## ZnGe(PO$_4$)$_2$ [C2/m]
r²SCAN results
theoretical E$_{gap}$: 3.88 eV

## YZr$_2$Zn(110) slab [P4mm], thickness t = 7.0 Å
GGA-PBEsol results
surface energy γ: 1.35 J m-2

## Pd$_9$Se [P4/nmm]
r2SCAN+rVV10 results
cell volume per atom: 15.9 Å^3/atom

## Ti$_2$WNi [Fm$\bar{3}$m], neutral V$_{\mathrm{Ti}}$, pure-element reservoirs, 32-atom supercell
r2SCAN+rVV10 results
formation enthalpy: 4.31 eV